Computed values

Calculations on Cu1 O6 Sc2 Te1 [P-1, #2] with r2SCAN+rVV10 yield a volume of 13.1 Å³/atom. With r²SCAN, we obtain for Pu2PoO6 [P-3m1] an energy above hull of 23 meV/atom, a cohesive energy of 5.58 eV/atom, a density of 11.04 g/cm³ and a formation energy with spin-orbit coupling of -2.674 eV/atom. With HSE06 + SOC, we obtain for the Ga0.8125Al0.1875N–GaN heterointerface grown on Ga0.8125Al0.1875N(10−10) (remark: this method failed a lab check: barrier for holes) a hole barrier from the first layer into the second of -0.143 eV. Calculations on Pu1 Rb4 Te8 Y3 [R-3m, #166] with r2SCAN+rVV10 yield an electron mass (in the ab plane) of 14 m_e. Calculations on Li1 Mo1 O4 Ti1 [Cmcm, #63] with r2SCAN+U yield a largest spin moment within a sphere of 1.72 μB and a best other order less best altermagnet of -1.4 meV per magnetic atom. With r2SCAN+rVV10, we obtain for Cs1 In1 Sb1 [C2/m, #12] a net magnetic moment of 0.00 μB/atom. Calculations on the 99Ru Mössbauer spectrum of C26H38Cl2N2O4Ru2 [P-1] with r2SCAN+rVV10 yield an isomer shift against Ru metal (Ru) of -0.57 mm/s, a quadrupole coupling (Ru) of 0.56 mm/s, a field gradient Vzz (Ru) of 7.23 ×10²¹ V/m² and a field gradient's asymmetry (Ru) of 0.71. With HSE06, we obtain for the (010) surface of CuZn3Ga [Cmcm] (11.5 Å film) a work function of 4.00 eV. With r2SCAN+rVV10, we obtain for KGaThCl6 [P-31c] an energy above hull of 123 meV/atom, a cohesive energy of 4.09 eV/atom, a density of 3.17 g/cm³ and a formation energy with spin-orbit coupling of -2.075 eV/atom. With HSE06, we obtain for F8 Ge2 Ti1 [C2/m, #12] a calculated least direct gap of 3.87 eV and a calculated band gap with spin-orbit coupling of 3.82 eV. Calculations on Ca2 Cu1 N2 [I4/mmm, #139] with r²SCAN yield an electrons per atom (filled shells, Cu 3d) of 9.4, a band centre from the Fermi level (filled shells, Cu 3d) of -3.24 eV, an electrons per atom (filled shells, N 2p) of 4.6 and a band centre from the Fermi level (filled shells, N 2p) of -2.05 eV. With r²SCAN, we obtain for LiCaLaWO6 [P21] a shear modulus of 54 GPa and a Young's modulus of 139 GPa. Calculations on Bi2 Se4 Sr1 [R-3m, #166] (at T = 300 K) with r2SCAN+rVV10 yield a frequency below which heat is carried (50%) of 34 cm-1 and a frequency below which heat is carried (90%) of 106 cm-1. With r²SCAN, we obtain for InGaSn [Fmmm] a plasma frequency of 8.40 eV, a rms Fermi velocity of 12.4 ×10⁵ m/s, a resistivity times mean free path of 9.01 ×10⁻¹⁶ Ω m², a lowest plasma frequency of 7.78 eV, a highest plasma frequency of 9.10 eV and a resistivity times mean free path along best axis of 7.96 ×10⁻¹⁶ Ω m². With LDA, we obtain for Be1 Hg1 S2 Se2 Zn2 [P2, #3] a calculated band gap of 0.93 eV. With r²SCAN, we obtain for F7 Pb2 Rh1 [P21/c, #14] a formation energy of -2.30 eV/atom. With r²SCAN, we obtain for Cr4P3 [C2/m] a resistivity times mean free path along worst axis of 47.2 ×10⁻¹⁶ Ω m². With r²SCAN, we obtain for Fe2 P2 Zr1 [I4/mmm, #139] a nearest neighbours (Fe–P) of 2.17 Å and a nearest neighbours (Zr–P) of 2.87 Å. Calculations on Bi1 Ir1 Y1 [P31m, #157] with HSE06 yield a density of states within about 0.4 eV of the Fermi level of 0.347 states/eV per atom. Calculations on ordered HfSe1.5S0.5 [P-3m1, #164] with r2SCAN + SOC (remark: The undoped crystal's own electrons and holes change the coefficient by 10 μV/K or more up to 10¹⁹ per cm³ at 900 K, and the second set's often at heavier doping and lower temperature too. Those values hang on the gap, and on giving electrons and holes the same relaxation time. r2SCAN usually makes a gap too narrow. HSE06 gives these bands a gap of 1.05 eV) yield a undoped Seebeck coefficient (600 K) of 104 μV/K and a undoped Seebeck coefficient (900 K) of 54 μV/K. With r²SCAN, we obtain for Ge3 Ru4 Sc1 [I4/mmm, #139] a quadrupole coupling size (Ru) of 14.8 MHz and a highest NQR line (Ru) of 4.26 MHz. With a fit to the RPA's screening (on r2SCAN's bands), we obtain for pyrochlore lanthanum stannate an inverse range of the screening of 1.41 Å⁻¹. Calculations on Bi1 Te2 [C2/m, #12] with rev-vdW-DF2 yield a volume of 34.7 Å³/atom. Calculations on Ca1 Co2 Ge4 La1 [Amm2, #38] with r²SCAN yield a states at the Fermi level of 0.55 per eV per atom.